First-principles data

Li4Mn3Fe(BO3)4 (No. 1)
functional: r²SCAN+U, for one domain at 0 K
absolute c-axis piezoelectric strain coefficient d33: 5.8 pC/N